Simulation summary

Q: What does DFT-PBEsol give for Cu6AsN (Fm-3m)?
A: The optical birefringence (extraordinary minus ordinary) is 0.000.

Q: What does DFT (r2SCAN) give for Li2Na2SeTe (P4mm) (remark: doubtful: two programs disagree under PBEsol)?
A: The optical birefringence (extraordinary minus ordinary) is -0.094.